Bi3GaO6 (P21/c); HSE06; calculated least direct gap: 3.14 eV; calculated band gap with spin-orbit coupling: 2.72 eV; calculated least direct gap with spin-orbit coupling: 2.85 eV